{"formula": "FeIn₂CrO₆", "sg": "R3, no. 146", "case": "ion: Cu, by: interstitial, directions: 1", "xc": "HSE06 (on a learned potential's structures, which DFT didn't relax again where its forces were small, with any size correction from that potential's own relaxations, and in HSE06's lattice)", "migration barrier for interstitial Cu along the easiest path, by HSE06 [eV]": 2.24}